Task: estimate the DFT (r2SCAN) result for Cu3TaSe3S (R3m).
Answer: strongest infrared line 284 cm-1, strongest infrared line's intensity 118 km/mol, total infrared intensity 258 km/mol and highest polar longitudinal frequency 411 cm-1

Q: What does r²SCAN+U and HSE06 give for TlMnF4·H2O (C2/c)?
A: The strongest infrared line is 3575 cm-1, the strongest infrared line's intensity is 1221 km/mol, the total infrared intensity is 4558 km/mol and the highest polar longitudinal frequency is 3605 cm-1.

Task: estimate the r²SCAN+rVV10 and r²SCAN result for C4H12AgNS5 (Cc).
Answer: strongest infrared line 489 cm-1, strongest infrared line's intensity 117 km/mol, total infrared intensity 1036 km/mol and highest polar longitudinal frequency 3151 cm-1

Task: estimate the DFT (r2SCAN) result for BaCu2Se2 (I4/mmm).
Answer: strongest infrared line 113 cm-1, strongest infrared line's intensity 518 km/mol, total infrared intensity 881 km/mol and highest polar longitudinal frequency 166 cm-1